DFT results

Task: estimate the r2SCAN+rVV10 result for BiSbO3 (No. 58).
Answer: effective mass of electrons 0.68 m_0